Formula & Symmetry & System & Theory & Remark & Result \\
\hline
rhombohedral AgCuF$_6$ & R$\bar{3}$ & - & r2SCAN and HSE06 & - & highest polar LO phonon frequency 611 cm⁻¹ \\
monoclinic Rb$_2$GaPuBr$_6$ & P2$_1$/c & - & r2SCAN+U & - & Pu 5f orbital occupancy per atom 5.3; occupied Pu 5f band centre relative to the VBM -0.69 eV; Br 4p orbital occupancy per atom 5.4; occupied Br 4p band centre relative to the VBM -2.09 eV \\
hexagonal Y$_{10}$Si$_3$Sb$_3$ & P$\bar{6}$2m & - & r2SCAN & - & reflectance at 450 nm 43 %; reflectance at 550 nm 39 %; reflectance at 633 nm 45 %; reflectance at 650 nm 45 % \\
tetragonal Sc$_2$TiSnC & P4/mmm & - & r2SCAN & - & modulus of rigidity 85.5 GPa; modulus of elasticity in tension 206 GPa; Poisson coefficient 0.20; ρ 5.11 g/cm^3; bulk modulus (K) 115 GPa; universal elastic anisotropy index 0.09 \\
NiPd4Cu & P4/mmm & - & r2SCAN & - & perceptual lightness L* 86; CIE a* 0.00; CIELAB b* 6; chroma (C*$_{ab}$) 6 \\
tetragonal B$_2$SeS$_2$ & I4$_1$md & - & r2SCAN & - & electron effective mass in the ab plane 0.59 mₑ; c-axis electron effective mass 0.46 mₑ \\
SrZnPF & P4/nmm & Li on Zn's site, in the growth that favours it most & r2SCAN with HSE06 band edges & - & formation energy at the VBM for charge state 0 0.39 eV; formation energy at the VBM for charge state -1 0.44 eV \\
Ti4TaC4 & I4/m & - & r2SCAN & - & ρλ figure of merit along the worst transport axis 18.0 ×10⁻¹⁶ Ω m² \\
rhombohedral Ca$_2$PI & R$\bar{3}$m & - & r2SCAN+rVV10 shifted to the HSE06 gap & - & n$_o$(589 nm) 2.57; refractive index n in the crystallographic c direction at λ = 589 nm 2.52 \\
tetragonal Y$_4$ScRh$_5$ & P4/mmm & - & r2SCAN & - & ρλ figure of merit along the worst transport axis 17.2 ×10⁻¹⁶ Ω m² \\
triclinic C$_{24}$H$_{30}$Cl$_2$N$_2$O$_6$ & P$\bar{1}$ & - & r2SCAN+rVV10 & - & electric field gradient V$_{zz}$ at N -6.24 ×10²¹ V/m²; η$_Q$(N) 0.27; size of the N NMR quadrupolar coupling C$_Q$ 3.09 MHz; highest-frequency N NQR line 2.53 MHz; electric field gradient V$_{zz}$ at Cl 34.7 ×10²¹ V/m²; η$_Q$(Cl) 0.12 \\
monoclinic Sm$_5$Ru$_2$O$_{12}$ & C2/m & - & r2SCAN shifted to the HSE06 gap & 4f levels left out & computed absorption onset energy minus bandgap 0.07 eV; direct absorption onset at α = 10 μm⁻¹ 2.23 eV; direct optical absorption coefficient α at λ = 589 nm 0.00 per μm; ideal solar conversion efficiency of a 0.5 micron thick PV cell without phonon-assisted absorption 17.7 % \\